Crystal, Symmetry, Method, Result
Sn4SeTe3, #123, PET-OMat-S (machine-learned potential), cell volume V 253.3 Å³; number of formula units Z 1
La4Bi2AsN2, #12, DFT-r2SCAN, unit cell volume (18 atoms) 564.7 Å³
Hf5ZrFeAs2, Amm2, PET-OMat-S (machine-learned potential), volume of the conventional unit cell 340.4 Å³; number of formula units Z 2
Mg4SSeTe2, #160, DFT-PBEsol, conventional cell volume (hexagonal axes) 686.0 Å³; number of formula units Z 3
V2Mn, #139, DFT-r2SCAN, volume of the unit cell (6 atoms) 74.22 Å³
Ti2Te, #194, DFT-PBEsol, volume of the unit cell (6 atoms) 116.5 Å³
Cu2PSe4F, #5, r²SCAN+rVV10, unit cell volume (Z = 4) 753.9 Å³
Cs3LuSb2O6, #164, DFT-r2SCAN, unit cell volume (Z = 1) 262.2 Å³; volume per atom 21.85 Å³
stishovite (SiO2), -, DFT-r2SCAN, cell volume (6 atoms) 46.74 Å³
K7O2I2Cl, I4/mmm, r²SCAN+rVV10, cell volume 730.8 Å³; number of formula units Z 2
NaLi3PtO4, #8, DFT-HSE06, unit cell volume 205.4 Å³; number of formula units Z 2
hcp Hf, P63/mmc, OFR2, unit cell volume (2 atoms) 43.66 Å³; volume per atom 21.83 Å³
Na2Li2V4Se5S3, #8, MACE-MPA-0 (machine-learned potential), volume of the conventional unit cell 579.7 Å³; number of formula units Z 2
zincblende BeO, -, DFT-r2SCAN, cell volume (8 atoms) 54.70 Å³
Rh3ReAs4, #6, DFT-PBEsol, unit cell volume 122.9 Å³; number of atoms in the cell 8
Ba2SiVS6, P-3m1, DFT-PBEsol, unit cell volume 212.9 Å³; number of atoms in the cell 10
BiRhBr6, #5, r²SCAN+D3(BJ), cell volume (Z = 2) 497.9 Å³; volume per atom 31.12 Å³
FeSbAs, Pmn21, DFT-PBE, unit cell volume (Z = 2) 106.6 Å³
Ca3Cu7NiSn4, #186, DFT-PBE, volume of the conventional unit cell 558.0 Å³; number of atoms in the cell 30; volume per atom 18.60 Å³
Cu2TeSe2, #12, r²SCAN+rVV10, cell volume V (10 atoms) 201.3 Å³; volume per atom 20.13 Å³
ErMoO4Cl, C2/m, DFT-r2SCAN, volume of the conventional unit cell 470.7 Å³; number of atoms in the cell 28
VNbCN, Pmm2, DFT-PBE, conventional cell volume 94.03 Å³; number of atoms in the cell 8
ZnSe, #186, DFT-HSE06, cell volume V (Z = 8) 371.0 Å³
Be3ZnTe3S, #46, PET-OMAD-S+D3(BJ) (machine-learned potential), unit cell volume (32 atoms) 659.6 Å³; volume per atom 20.61 Å³